- Cl8 Fe2 Os1 (P1): r²SCAN+U+rVV10 mean Bader basin volume V_Bader of Fe 10.9 Å^3, mean Bader basin volume V_Bader of Os 13.7 Å^3, mean Bader basin volume V_Bader of Cl 27.2 Å^3